DFT results

formula; space group; functional; result
spinel Ga2O4Zn; -; GGA-PBEsol; "cell volume 582.6 Å³; number of atoms in the cell 56"
BaCrO4; P21/c; r2SCAN meta-GGA; unit-cell volume (24 atoms) 389.0 Å³
orthorhombic Ga3InSb4; Pmm2; GGA-PBE; "unit cell volume 252.6 Å³; number of formula units Z 1; volume per atom 31.57 Å³"
orthorhombic CdLa2O2; Fmmm; PET-OMat-S (machine-learned potential); "volume of the unit cell 461.4 Å³; number of formula units Z 4; volume per atom 23.07 Å³"
monoclinic Ag3CsS2; C2/m; PBEsol+D3(BJ); "unit cell volume 528.1 Å³; number of atoms in the cell 24"
cubic Ca2GeO4; Fd-3m; r²SCAN+rVV10; "volume of the conventional unit cell (Z = 8) 717.4 Å³; volume per atom 12.81 Å³"
Cs2Np2O7; C2/m; r2SCAN meta-GGA; "unit cell volume 427.7 Å³; number of formula units Z 2"
Cs3Ag3Sb2; R-3m; HSE06 hybrid DFT; "volume of the unit cell (hexagonal axes, 24 atoms) 929.3 Å³; volume per atom 38.72 Å³"
tetragonal Mn3Os2Re; P4/mmm; r2SCAN meta-GGA; "volume of the conventional unit cell 81.00 Å³; number of formula units Z 1"
tetragonal As2Be2KNi4; P4/mmm; r2SCAN meta-GGA; "volume of the unit cell 132.0 Å³; number of atoms in the cell 9"
orthorhombic InNi2Sb; Pmn21; RPBE; cell volume V (8 atoms) 139.4 Å³
orthorhombic NZr; Immm; GGA-PBE; "volume of the unit cell 48.55 Å³; number of atoms in the cell 4"